Computed values

We ran DFT (PBE) on RbAgBr2 (P4/mmm) and found that its volume of the unit cell is 135.0 Å³ and its number of atoms in the cell is 4.
We ran DFT (r2SCAN) on trigonal CdHgMg2Te4 (#156) and found that its volume of the unit cell is 276.7 Å³ and its number of atoms in the cell is 8.
When orthorhombic Ti2Sc3N3O4 (#71) is calculated with SevenNet-l3i5 (machine-learned potential), the volume of the unit cell (Z = 2) is 271.6 Å³ and the volume per atom is 11.32 Å³.
We ran DFT (r2SCAN) on orthorhombic Al3Zn6Ce (#65) and found that its volume of the unit cell (20 atoms) is 343.6 Å³ and its volume per atom is 17.18 Å³.
When tetragonal AgScBa2O4 (#123) is calculated with DFT (r2SCAN), the volume of the unit cell is 143.4 Å³ and the number of formula units Z is 1.
When cubic HgSr (#221) is calculated with PBE+D3, the volume of the unit cell is 61.83 Å³ and the number of formula units Z is 1.
When rhombohedral Zn6CdSe3Te4 (#160) is calculated with DFT (LDA), the volume of the unit cell (hexagonal axes) is 1080 Å³ and the number of formula units Z is 3.
We ran DFT (PBEsol) on tetragonal MnCdO3 (#140) (remark: not the ground state) and found that its volume of the unit cell (20 atoms) is 203.3 Å³.
When monoclinic LaRbSiSe4 (#4) is calculated with r2SCAN+rVV10, the volume of the unit cell (Z = 2) is 418.0 Å³ and the volume per atom is 29.86 Å³.
When orthorhombic Mo4TaNb (#65) is calculated with SevenNet-l3i5 (machine-learned potential), the volume of the unit cell is 199.2 Å³ and the number of atoms in the cell is 12.
We ran r2SCAN+rVV10 on hexagonal YTeH (#187) and found that its volume of the unit cell (3 atoms) is 58.25 Å³.
When kesterite-type ZnCu2GeS4 is calculated with HSE06+D3, the volume of the unit cell (Z = 2) is 290.2 Å³ and the volume per atom is 18.14 Å³.
We ran hybrid DFT (HSE06) on orthorhombic InZn3Ag4La2 (#38) and found that its volume of the unit cell (20 atoms) is 447.2 Å³.
We ran DFT (r2SCAN) on tetragonal LiK2BN2 (#139) and found that its volume of the unit cell (12 atoms) is 211.2 Å³.
We ran DFT (r2SCAN) on Mg3Cd2O5 (P4/nmm) and found that its volume of the unit cell is 883.2 Å³ and its number of formula units Z is 8.
When tetragonal CsO2 is calculated with hybrid DFT (HSE06), the volume of the unit cell is 141.9 Å³ and the number of formula units Z is 2.
We ran DFT (r2SCAN) on hexagonal AlZnMg (#189) and found that its volume of the unit cell (Z = 3) is 157.7 Å³ and its volume per atom is 17.52 Å³.
We ran DFT (r2SCAN) on orthorhombic ScC (#62) and found that its volume of the unit cell is 198.7 Å³ and its number of formula units Z is 8.
We ran RPBE on rock-salt NaF and found that its volume of the unit cell is 113.2 Å³, its number of atoms in the cell is 8 and its volume per atom is 14.15 Å³.
We ran PET-OMAD-S (machine-learned potential) on cubic BiIn3Ag12 (#229) and found that its volume of the unit cell is 583.6 Å³, its number of formula units Z is 2 and its volume per atom is 18.24 Å³.
When 1T-TaTe2 (#164) is calculated with r2SCAN+D3(BJ), the volume of the unit cell is 81.58 Å³, the number of formula units Z is 1 and the volume per atom is 27.19 Å³.
We ran DFT (r2SCAN) on CaCuAs (P-6m2) and found that its volume of the unit cell is 60.44 Å³, its number of formula units Z is 1 and its volume per atom is 20.15 Å³.
We ran DFT (r2SCAN) on rhombohedral RhLuF6 (#148) and found that its volume of the unit cell (hexagonal axes) is 342.5 Å³, its number of atoms in the cell is 24 and its volume per atom is 14.27 Å³.
We ran MACE-MPA-0 (machine-learned potential) on trigonal Zn6SSeTe4 (#156) and found that its volume of the unit cell (12 atoms) is 327.1 Å³.
We ran r2SCAN+rVV10 on Ag2In2SiSe6 (Cc) and found that its volume of the unit cell (44 atoms) is 1128 Å³.
We ran MACE-MPA-0 (machine-learned potential) on orthorhombic In2NAs (#31) and found that its volume of the unit cell (Z = 2) is 173.4 Å³.
When monoclinic SnCaGeO5 (#15) is calculated with DFT (r2SCAN), the volume of the unit cell (32 atoms) is 411.5 Å³ and the volume per atom is 12.86 Å³.
When orthorhombic Ge2Si (#44) is calculated with GFN1-xTB (tight binding), the volume of the unit cell is 282.4 Å³, the number of atoms in the cell is 12 and the volume per atom is 23.53 Å³.
When orthorhombic PtRuO4 (#65) is calculated with hybrid DFT (HSE06), the volume of the unit cell is 125.6 Å³, the number of formula units Z is 2 and the volume per atom is 10.47 Å³.
When monoclinic In3Zn2AlPt3Ba3 (#8) is calculated with hybrid DFT (HSE06), the volume of the unit cell is 647.1 Å³ and the number of atoms in the cell is 24.
We ran r2SCAN+D3(BJ)-ATM on tetragonal Pd5Rh (#123) and found that its volume of the unit cell is 87.67 Å³ and its number of atoms in the cell is 6.
When orthorhombic ZrLaC (#59) is calculated with DFT (PBEsol), the volume of the unit cell is 128.6 Å³ and the number of formula units Z is 2.